Calculated properties

1. Mg6O8Ti (space group Fm-3m, no. 225), uniaxially strained by +0.75% along [001]: SevenNet-0 (machine-learned potential) lowest optical phonon at the zone centre (negative if imaginary) 156.2 cm⁻¹
2. Rh3P3I5Br (space group P31m): HSE06+D3(BJ) computed band gap 0.48 eV
3. ordered ZnSe0.5Te0.5 (space group R-3m, no. 166), lattice fixed to that of Sn2SeTe: PET-OMAD-S (machine-learned potential) (remark: doubtful: a control may not isolate what it is meant to, or may not be quite as described) lowest optical phonon at the zone centre (negative if imaginary) -32.54 cm⁻¹
4. CaLa4MgZn6 (space group I4/mmm, no. 139): vdW-DF3-opt2 density of states within about 0.4 eV of the Fermi level 0.818 states/eV per atom
5. Mg2Ti3 (space group R-3m, no. 166): DFT-HSE06 net magnetic moment 0.49 μB/atom
6. Mg3MnN4 (space group Pmn21, no. 31), T = 600 K: DFT-r2SCAN frequency below which heat is carried (50%) 97 cm-1, frequency below which heat is carried (90%) 238 cm-1
7. La2SiO5(10-1)/hexagonal MoTe2(0001) interface: r²SCAN+rVV10 with HSE06 band edges valence offset (film less substrate) -1.75 eV, conduction offset (film less substrate) 3.29 eV
8. Fe2MnSi (space group Fm-3m): DFT-r2SCAN mean Bader charge (Fe) -0.27 e, mean Bader charge (Mn) 0.54 e, mean Bader charge (Si) -0.01 e
9. AgGaS2(103)/AgGaSe2(103) interface: r²SCAN+rVV10 with HSE06 band edges (remark: not checked against measurements) valence offset (film less substrate) -0.46 eV, conduction offset (film less substrate) 0.43 eV
10. Ni (space group I4/mmm, no. 139): DFT-r2SCAN magnetisation 0.75 T, spin polarisation at Fermi level -72 %; vs observed: Ni (Fm-3m): saturation magnetisation = 0.641 T
11. CoO6Sr3Y (space group R-3c, no. 167), T = 600 K: r²SCAN+U lattice thermal conductivity within one 100 nm grain (a) 2.6 W/(m K), lattice thermal conductivity within one 100 nm grain (b) 2.6 W/(m K), lattice thermal conductivity within one 100 nm grain (c) 4.0 W/(m K)
12. Cs3PaNp2S6 (space group C2/m): r²SCAN+rVV10 sizes of spin moments (with spin-orbit coupling, Pa) 0.98 μB, sizes of spin moments (with spin-orbit coupling, Np) 3.55 μB
13. Li2Na2O4Zr (space group C2/m, no. 12): DFT-r2SCAN formation energy -2.50 eV/atom
14. PdNiCu (space group I4mm), (110) surface, 7.5 Å film: DFT-PBEsol net magnetic moment 0.28 μB/atom
15. SiO2, S migration by the interstitial mechanism, α-quartz, charge -2: CCSD(T) embedded in RPA+ (remark: this method missed its lab check) migration barrier (along [0 0 1]) 0.47 eV
16. KLi2SbTe4 (space group I-42m), (001) surface: r²SCAN+rVV10 (remark: may be polar) surface energy 0.40 J/m2
17. Tl3Np3ZrS8 (space group R-3m): r²SCAN+rVV10 shifted to the HSE06 gap computed onset above band gap 0.09 eV, onset of direct absorption at 10 per μm 1.73 eV, direct absorption at 589 nm 23 per μm, efficiency of an ideal solar cell 0.5 μm thick by direct absorption 25.2 %
18. InLaSe2 (space group Amm2, no. 38): r²SCAN+rVV10 field gradient Vzz (La) 2.29 ×10²¹ V/m², field gradient's asymmetry (La) 0.54, quadrupole coupling size (La) 11.4 MHz, highest NQR line (La) 2.37 MHz, field gradient Vzz (In) -16.8 ×10²¹ V/m², field gradient's asymmetry (In) 0.21
19. NdSe2(100) with a GaP(110) overlayer: r²SCAN+rVV10 work of separation 0.364 J/m², shortest distance across 2.30 Å, interface dipole -0.587 eV
20. CuIn5Y3 (space group P-62m, no. 189): DFT-r2SCAN electrons per atom (filled shells, In 5p) 2.3, band centre from the Fermi level (filled shells, In 5p) -2.79 eV
21. KYF4 (space group P4/mmm): DFT (LDA) lowest optical phonon at the zone centre (negative if imaginary) 139.9 cm⁻¹
22. 3R-CCl2Lu2, 1 GPa: PBEsol+D3(BJ) hole mass (harmonic mean over directions) 0.863 m_e
23. GdNaO4Ti (space group Pbcm, no. 57): DFT-r2SCAN net magnetic moment 0.00 μB/atom
24. CHf2NNb2 (space group P3m1, no. 156), lattice fixed to that of Ti2Nb2CN: vdW-DF-C09 density of states within about 0.2 eV of the Fermi level 0.556 states/eV per atom